BiSbTe4 in C2/m / DFT (PBEsol) / volume of the unit cell 377.1 Å³ / number of atoms in the cell 12 / volume per atom 31.42 Å³
AlIn3As3P in P3m1 / DFT (PBEsol) / volume of the unit cell 208.9 Å³ / number of formula units Z 1 / volume per atom 26.11 Å³
Al3Co4Ta in I4/mmm / r2SCAN meta-GGA / volume of the unit cell (Z = 2) 195.2 Å³
C22H32Te4 in P-1 / r2SCAN+D3(BJ) / volume of the unit cell 594.9 Å³ / number of atoms in the cell 58 / volume per atom 10.26 Å³
Li2Ba in P6/mmm / r2SCAN meta-GGA / volume of the unit cell (Z = 1) 117.8 Å³
SeO3 in R-3c / r2SCAN meta-GGA / volume of the unit cell (hexagonal axes, Z = 6) 229.1 Å³
TbLiSb2 in P4/nmm / r2SCAN meta-GGA / volume of the unit cell 196.2 Å³ / number of formula units Z 2
Zn2Ni3W in P4/mmm / optB88-vdW / volume of the unit cell 75.02 Å³ / number of formula units Z 1